Measurements on Mo0.5Ru0.5 (alloy) find a band gap of 0 eV (a metal, no gap).
Task: estimate the r2SCAN meta-GGA result for MoRu (Pmmn).
Answer: calculated energy band gap 0.0 eV

Q: What does r2SCAN+rVV10 give for monoclinic CdCu2In2Se5 (Cm, No. 8) (at 300 K)?
A: The lattice thermal conductivity κ_L in the a direction is 4.5 W m⁻¹ K⁻¹, the κ_lat (b axis) is 4.7 W m⁻¹ K⁻¹ and the c-axis lattice thermal conductivity is 4.3 W m⁻¹ K⁻¹.